DFT results

1. Ti4Mn3Co (P4/mmm): DFT (r2SCAN) Drude plasma energy ħΩ_p 3.66 eV, rms Fermi velocity ⟨v_F²⟩^(1/2) 3.25 ×10⁵ m/s, interconnect figure of merit ρλ 13.1 ×10⁻¹⁶ Ω m², ωp,min 2.69 eV, largest principal value of ωp 4.06 eV, resistivity × MFP along the best axis 10.3 ×10⁻¹⁶ Ω m²
2. trigonal niobium sulfide Nb7S8 (P3m1): DFT (r2SCAN) Drude plasma energy ħΩ_p 1.65 eV, rms Fermi velocity ⟨v_F²⟩^(1/2) 1.71 ×10⁵ m/s, interconnect figure of merit ρλ 34.2 ×10⁻¹⁶ Ω m², ωp,min 1.47 eV, largest principal value of ωp 1.73 eV, resistivity × MFP along the best axis 30.6 ×10⁻¹⁶ Ω m²